Calculated properties

According to MS-PBEl, tetragonal Ti<sub>3</sub>Pd<sub>4</sub> (101) [I4/mmm, tetragonal] (9.6 Å thick film) has a work function of 3.98 eV. According to r2SCAN+rVV10, orthorhombic Y<sub>3</sub>InS [Cmcm, orthorhombic] has a volume of 26.2 Å³/atom.